Simulation summary

| Formula | Symmetry | Theory | Result |
|---|---|---|---|
| Sr2Mg6RhIr | Fm-3m | DFT-r2SCAN | 4d orbital population per Rh atom (occupied states) 9.2; centroid of the occupied Rh 4d PDOS (E_F = 0) -2.32 eV; 5d orbital population per Ir atom (occupied states) 8.9; centroid of the occupied Ir 5d PDOS (E_F = 0) -2.35 eV |
| tetragonal Fe-Co-Ir compound Fe2CoIr9 | P4/mmm | DFT-r2SCAN | 3d orbital population per Fe atom (occupied states) 6.5; centroid of the occupied Fe 3d PDOS (E_F = 0) -3.60 eV; 3d orbital population per Co atom (occupied states) 7.6; centroid of the occupied Co 3d PDOS (E_F = 0) -2.91 eV; 5d orbital population per Ir atom (occupied states) 7.9; centroid of the occupied Ir 5d PDOS (E_F = 0) -3.55 eV |
| triclinic silver copper chloride Ag6CuCl8 | P-1 | r2SCAN+U+rVV10 | 4d orbital population per Ag atom (occupied states) 9.9; centroid of the occupied Ag 4d PDOS (E_VBM = 0) -2.32 eV; 3d orbital population per Cu atom (occupied states) 9.5; centroid of the occupied Cu 3d PDOS (E_VBM = 0) -3.83 eV; 3p orbital population per Cl atom (occupied states) 5.6; centroid of the occupied Cl 3p PDOS (E_VBM = 0) -3.28 eV |
| Ce5Ta2O12 | C2/m | r2SCAN+U | 5d orbital population per Ce atom (occupied states) 1.1; centroid of the occupied Ce 5d PDOS (E_VBM = 0) -5.01 eV; 4f orbital population per Ce atom (occupied states) 1.2; centroid of the occupied Ce 4f PDOS (E_VBM = 0) -0.54 eV; 5d orbital population per Ta atom (occupied states) 2.5; centroid of the occupied Ta 5d PDOS (E_VBM = 0) -6.04 eV |
| tetragonal nickel gallium boride Ni7GaB2 | I4/mmm | DFT-r2SCAN | 2p orbital population per B atom (occupied states) 2.8; centroid of the occupied B 2p PDOS (E_F = 0) -4.38 eV |
| monoclinic C12H14Br2SiZr | C2/c | r2SCAN+rVV10 | 4d orbital population per Zr atom (occupied states) 2.5; 3p orbital population per Si atom (occupied states) 1.9; 2p orbital population per C atom (occupied states) 3.2; 1s orbital population per H atom (occupied states) 0.7; centroid of the occupied H 1s PDOS (E_VBM = 0) -5.46 eV; 4p orbital population per Br atom (occupied states) 5.4 |
| triclinic C18H15ClN2O2 | P-1 | r2SCAN+rVV10 | 2p orbital population per N atom (occupied states) 3.6; centroid of the occupied N 2p PDOS (E_VBM = 0) -5.64 eV; 3p orbital population per Cl atom (occupied states) 5.0; centroid of the occupied Cl 3p PDOS (E_VBM = 0) -3.12 eV |
| monoclinic C16H32N2O9 | C2 | r2SCAN+rVV10 | 2p orbital population per N atom (occupied states) 3.5; centroid of the occupied N 2p PDOS (E_VBM = 0) -4.05 eV |
| orthorhombic Pt-Cu-In compound Pt3Cu2In | Cmmm | DFT-r2SCAN | 5p orbital population per In atom (occupied states) 2.2; centroid of the occupied In 5p PDOS (E_F = 0) -4.57 eV |
| triclinic C18H14N2O3 | P-1 | r2SCAN+rVV10 | 2p orbital population per C atom (occupied states) 2.7; centroid of the occupied C 2p PDOS (E_VBM = 0) -5.02 eV; 1s orbital population per H atom (occupied states) 0.7; centroid of the occupied H 1s PDOS (E_VBM = 0) -5.89 eV; 2p orbital population per O atom (occupied states) 4.4; centroid of the occupied O 2p PDOS (E_VBM = 0) -3.91 eV |
| Ruddlesden–Popper Cs3Pb2Br7 | - | r2SCAN+rVV10 | 5p orbital population per Cs atom (occupied states) 6.0; centroid of the occupied Cs 5p PDOS (E_VBM = 0) -8.04 eV; 6s orbital population per Pb atom (occupied states) 1.9; centroid of the occupied Pb 6s PDOS (E_VBM = 0) -6.93 eV; 6p orbital population per Pb atom (occupied states) 1.5; 4p orbital population per Br atom (occupied states) 5.6 |
| monoclinic Sr-Ag-Zn compound Sr2Ag3Zn2 | C2/m | DFT-r2SCAN | 4d orbital population per Ag atom (occupied states) 9.9; centroid of the occupied Ag 4d PDOS (E_F = 0) -4.99 eV; 3d orbital population per Zn atom (occupied states) 10; centroid of the occupied Zn 3d PDOS (E_F = 0) -7.56 eV |
| Sr3Mg2Zn4 | C2/m | DFT-r2SCAN | 3d orbital population per Zn atom (occupied states) 10; centroid of the occupied Zn 3d PDOS (E_F = 0) -7.30 eV |
| hexagonal Y-Ta-Sn compound YTa6Sn6 | P6/mmm | DFT-r2SCAN | 5p orbital population per Sn atom (occupied states) 2.8; centroid of the occupied Sn 5p PDOS (E_F = 0) -3.08 eV |
| monoclinic Sc-Co-Ga compound ScCoGa | C2/m | DFT-r2SCAN | 4p orbital population per Ga atom (occupied states) 2.6; centroid of the occupied Ga 4p PDOS (E_F = 0) -2.88 eV |
| hexagonal Sc-Pt-Au-In compound Sc3PtAu2In3 | P-62m | DFT-r2SCAN | 5s orbital population per In atom (occupied states) 1.2; centroid of the occupied In 5s PDOS (E_F = 0) -6.13 eV; 5p orbital population per In atom (occupied states) 2.5; centroid of the occupied In 5p PDOS (E_F = 0) -2.92 eV |